- CaMn2O4 (space group Pbcm): DFT-r2SCAN cohesive energy (E<sub>c</sub>) 5.33 eV per atom
- C14 HfMn<sub>2</sub>: DFT-r2SCAN cohesive energy (E<sub>c</sub>) 4.46 eV per atom
- Heusler Co<sub>2</sub>TiAl, r2SCAN-optimized structure: RPA cohesive energy (E<sub>c</sub>) 4.54 eV per atom
- Ba<sub>2</sub>ZnV<sub>2</sub>O<sub>8</sub> (space group P2<sub>1</sub>/c): DFT-r2SCAN cohesive energy (E<sub>c</sub>) 5.71 eV per atom